Crystal, Space group, Theory, Result
ZnScGaO4, R3m, r²SCAN with spin–orbit coupling, valence-band spin splitting Δ_v 0.00 meV; spin splitting of the conduction band 0.00 meV
NbO4Sb, "Cm, #8", r²SCAN with spin–orbit coupling, valence-band spin splitting Δ_v 3 meV; spin splitting of the conduction band 0.00 meV
AgCaSbTe3, "P21/m, #11", r²SCAN with spin–orbit coupling, valence-band spin splitting Δ_v 0.00 meV; α (VB spin splitting) 0.00 eV Å; spin splitting of the conduction band 0.00 meV; CB spin-splitting coefficient α 0.00 eV Å
BeO, "P63/m, #176", r²SCAN with spin–orbit coupling, valence-band spin splitting Δ_v 0.00 meV; α (VB spin splitting) 0.00 eV Å; spin splitting of the conduction band 0.00 meV; CB spin-splitting coefficient α 0.00 eV Å
PaBr5, P21/c, r²SCAN with spin–orbit coupling, valence-band spin splitting Δ_v 0.00 meV; α (VB spin splitting) 0.00 eV Å; spin splitting of the conduction band 0.00 meV; CB spin-splitting coefficient α 0.00 eV Å
BaBr6Zr, "C2/m, #12", r²SCAN with spin–orbit coupling, valence-band spin splitting Δ_v 0.00 meV; α (VB spin splitting) 0.00 eV Å; spin splitting of the conduction band 0.00 meV; CB spin-splitting coefficient α 0.00 eV Å
C14H21NO, P21, r²SCAN with spin–orbit coupling, valence-band spin splitting Δ_v 0.00 meV; spin splitting of the conduction band 0.00 meV
AlCd2NaO4, "I-42m, #121", r²SCAN with spin–orbit coupling, valence-band spin splitting Δ_v 0.00 meV; spin splitting of the conduction band 0.00 meV
vacancy-ordered double perovskite Cs2HfI6, -, r²SCAN with spin–orbit coupling, valence-band spin splitting Δ_v 0.00 meV; α (VB spin splitting) 0.00 eV Å; spin splitting of the conduction band 0.00 meV; CB spin-splitting coefficient α 0.00 eV Å
Na2Rb2Te4Th, "C2/m, #12", r²SCAN with spin–orbit coupling, valence-band spin splitting Δ_v 0.00 meV; α (VB spin splitting) 0.00 eV Å; spin splitting of the conduction band 0.00 meV; CB spin-splitting coefficient α 0.00 eV Å
Ca3MoO6, P21/c, r²SCAN with spin–orbit coupling, valence-band spin splitting Δ_v 0.00 meV; α (VB spin splitting) 0.00 eV Å; spin splitting of the conduction band 0.00 meV; CB spin-splitting coefficient α 0.00 eV Å
C15H6BrNO3, P-1, r²SCAN with spin–orbit coupling, valence-band spin splitting Δ_v 0.00 meV; α (VB spin splitting) 0.00 eV Å; spin splitting of the conduction band 0.00 meV; CB spin-splitting coefficient α 0.00 eV Å
Ga2Sb4Sr3, "C2/c, #15", r²SCAN with spin–orbit coupling, valence-band spin splitting Δ_v 0.00 meV; α (VB spin splitting) 0.00 eV Å; spin splitting of the conduction band 0.00 meV; CB spin-splitting coefficient α 0.00 eV Å
ordered Mg0.5Zn0.5Te, "Pmn21, #31", r²SCAN with spin–orbit coupling, valence-band spin splitting Δ_v 0.00 meV; α (VB spin splitting) 0.12 eV Å; spin splitting of the conduction band 0.00 meV; CB spin-splitting coefficient α 0.16 eV Å
Na4SiS4, P-421c, r²SCAN with spin–orbit coupling, valence-band spin splitting Δ_v 0.00 meV; spin splitting of the conduction band 0.00 meV
cubic N2O4, Im-3, r²SCAN with spin–orbit coupling, valence-band spin splitting Δ_v 0.00 meV; α (VB spin splitting) 0.00 eV Å; conduction-band spin-orbit splitting Δ_SO 0.005 eV; spin splitting of the conduction band 0.00 meV; CB spin-splitting coefficient α 0.00 eV Å